Simulation summary

r2SCAN predicts that ScPd3Si2 (space group C2/m) has a Sc 3d orbital occupancy per atom of 1.8, a Sc 3d-band center vs. E<sub>F</sub> (occupied states) of -2.15 eV, a Pd 4d orbital occupancy per atom of 9.3, a Pd 4d-band center vs. E<sub>F</sub> (occupied states) of -4.03 eV, a Si 3p orbital occupancy per atom of 2.9 and a Si 3p-band center vs. E<sub>F</sub> (occupied states) of -3.83 eV.

EAM (force field) predicts that Co1 Fe1 Ni10 Pd4 (space group C2/m) (uniaxial [010] strain of +0.5%) has a mean atomic volume of 12.3 Å³/atom.

HSE06 + spin-orbit coupling predicts that electron transport in B2 C3 Th2 (space group Pnnm) has a (S²σ/τ)_max at T = 600 K of 11 ×10¹⁰ W/(m K² s) and a (S²σ/τ)_max at T = 900 K of 19 ×10¹⁰ W/(m K² s).

r2SCAN+U gives Li4MnFe3(BO3)4 (space group P1) a V<sub>zz</sub> at the Mn nucleus of 2.61 ×10²¹ V/m², a Mn quadrupolar asymmetry parameter η<sub>Q</sub> of 0.44, a Mn quadrupolar coupling magnitude of 20.9 MHz and a highest pure quadrupole resonance frequency of manganese of 6.05 MHz.

r2SCAN+rVV10 gives the Au(111)/Li<sub>3</sub>Sb(100) interface, lattice match 4 a shortest distance across the interface of 2.55 Å and an interface dipole Δ of 2.57 eV.

r2SCAN+U gives In2 Mn1 O8 Te1 (space group Cmmm) an electron effective mass along c of 2.3 m_e, a m<sub>e</sub>* along a of 9.3 m_e and a b-axis electron effective mass of 13 m_e.

r2SCAN + spin-orbit coupling predicts that Sr3In2P4 (space group Pnnm) (remark: The undoped crystal's own electrons and holes change the coefficient by 10 μV/K or more up to 10¹⁸ per cm³ at 900 K, and the second set's often at heavier doping and lower temperature too. Those values hang on the gap, and on giving electrons and holes the same relaxation time. r2SCAN usually makes a gap too narrow. HSE06 gives these bands a gap of 1.33 eV) has an undoped conductivity σ along lattice vector a divided by scattering time τ at 600 K of 0.00012 ×10¹⁸ per Ω m s, an undoped conductivity σ along lattice vector a divided by scattering time τ at 900 K of 0.0058 ×10¹⁸ per Ω m s, a σ<sub>bb</sub>/τ at zero doping and T = 600 K of 0.00011 ×10¹⁸ per Ω m s, a σ<sub>bb</sub>/τ at zero doping and T = 900 K of 0.0046 ×10¹⁸ per Ω m s, an intrinsic electrical conductivity in the c direction divided by the relaxation time at 600 K of 0.00038 ×10¹⁸ per Ω m s and an intrinsic electrical conductivity in the c direction divided by the relaxation time at 900 K of 0.023 ×10¹⁸ per Ω m s.

r2SCAN+U predicts that Ruddlesden-Popper K<sub>3</sub>Cu<sub>2</sub>F<sub>7</sub> has a maximum local spin magnetic moment μ<sub>spin</sub> within a sphere of 0.80 μB.

r2SCAN gives La2Cu2Ag (space group Cmmm) an energy width ΔE of the hyperbolic window of 0.00 eV and an avg. Im ε<sub>inter</sub> for λ from 800 to 2500 nm of 48.

SevenNet-l3i5 (machine-learned potential) predicts that TiRhCoGe (space group R3m) has a mean atomic volume of 13.6 Å³/atom.

HSE06 gives Na4 O8 Pa1 Pd3 (space group C2/m) a calculated spin-resolved band gap (one channel) of 3.09 eV.

r2SCAN gives Ac1 F6 In1 (space group Fm-3m) an E<sub>hull</sub> of 110 meV per atom, a cohesive energy E<sub>c</sub> of 4.98 eV atom⁻¹, a D<sub>calc</sub> of 4.17 g/cm^3 and a formation energy with SOC of -3.578 eV atom⁻¹.

r2SCAN gives Ir1 Sb2 Zr6 (space group P-62m) a shear elastic modulus of 67.8 GPa, a Young modulus of 173 GPa, a Poisson's ratio ν of 0.27, a D<sub>calc</sub> of 8.30 g/cm^3, a bulk modulus −V(∂P/∂V) of 126 GPa and an elastic anisotropy index Aᵁ of 0.11.

PBEsol gives a Zr<sub>Ca</sub> center in Ca2 Ir1 Pt3 Si4 (space group C222) (1 out of 6) a density of states N(E) averaged over approximately E<sub>F</sub> ± 0.4 eV of 0.368 states/eV per atom.

HSE06+D3 gives B1 Cl1 H5 N1 (space group Cmc2<sub>1</sub>) a calculated bandgap energy of 7.13 eV.

r2SCAN+U+rVV10 predicts that Ti2ICl5 (space group Amm2) has a net spin moment of 0.00 μB/atom.